## Al3P2As(0 1 0) surface in Imm2, 11.8 Å film
DFT (r2SCAN) results
surface formation energy: 1.04 J m⁻²

## Nb2CO(10-10) surface in R-3m, 3.7 Å film
MACE-MPA-0 (machine-learned potential) results
surface formation energy: 2.01 J m⁻²

## tungsten titanium oxide WTiO4 in Pmn2_1, (1 0 0)-oriented surface, 8.5 Å film
DFT (r2SCAN) results
surface formation energy: 1.36 J m⁻²

## AlBN2(0 1 0) surface in Cm, 5.3 Å film
PET-OMat-S (machine-learned potential) results
surface formation energy: 1.69 J m⁻²